DFT results

LiCrO2 in Fd-3m / r2SCAN+U / avg. Bader charge (Li): 0.90 e / avg. Bader charge (Cr): 1.81 e / avg. Bader charge (O): -1.36 e
neptunium disilicide in No. 15, biaxial ε_∥ = +3%, (010) plane / GGA-PBEsol / maximum distance from Np to its first-shell neighbors: 3.127 Å / lattice strain perpendicular to the (010) planes: -1.005 %
LaPt2Si2 in No. 129 / r2SCAN meta-GGA / average volume per atom: 18.3 Å³ per atom
FeRh3Al2 in P4/mmm / GGA-PBEsol / bulk modulus B_0: 216 GPa
AlB4N5 in No. 160, biaxial ε_∥ = +1%, (0001) plane / HSE06 hybrid DFT / calculated direct band gap: 5.659 eV
Cs2Y2PuS6 in No. 12 / r2SCAN+rVV10 / bulk modulus divided by modulus of rigidity: 1.80 / v_l: 3.89 km s⁻¹ / v_t: 2.20 km s⁻¹ / Debye-averaged speed of sound: 2.44 km s⁻¹ / characteristic Debye temperature Θ: 232 K / κ_min: 0.47 W/mK
Cu2ZrSe3 in C2/m / r2SCAN + spin-orbit coupling (remark: The undoped crystal's own electrons and holes change the coefficient by 10 μV/K or more up to 10¹⁸ per cm³ at 600 K and up to 10¹⁹ at 900 K, and the second set's often at heavier doping and lower temperature too. Those values, of which some even have their sign reversed, hang on the gap, and on giving electrons and holes the same relaxation time. r2SCAN usually makes a gap too narrow) / thermoelectric power of the undoped crystal at 300 K with density-of-states scattering: 297 μV K⁻¹ / thermoelectric power of the undoped crystal at 600 K with density-of-states scattering: -65 μV K⁻¹ / thermoelectric power of the undoped crystal at 900 K with density-of-states scattering: -162 μV K⁻¹
Rb2MnSbF6 in I4/mmm / r2SCAN+U / Mn NQCC (absolute value): 43.0 MHz / frequency of the uppermost Mn NQR line: 12.9 MHz / EFG tensor eigenvalue V_zz for Sb: -75.8 ×10²¹ V/m² / Sb quadrupolar asymmetry parameter η_Q: 0.00 / Sb NQCC (absolute value): 995 MHz / frequency of the uppermost Sb NQR line: 299 MHz